DFT results

Task: estimate the r2SCAN with HSE06 band edges result for C_{N} in BeGeN₂ (I-42d) (in equilibrium with the phases into which the crystal would decompose).
Answer: formation energy (charge +3, Fermi level at VBM) 3.40 eV, formation energy (charge +2, Fermi level at VBM) 3.64 eV, formation energy (charge +1, Fermi level at VBM) 2.74 eV, formation energy (charge 0, Fermi level at VBM) 3.29 eV and formation energy (charge -1, Fermi level at VBM) 4.91 eV

Q: What does HSE give for vacancy-mediated Ge diffusion on the Al sublattice in corundum Al₂O₃ (R-3c) (q=-2)?
A: The migration energy for two-dimensional diffusion in the (0 0 1) plane is 2.35 eV and the highest transition state energy for dopant hopping is 2.35 eV.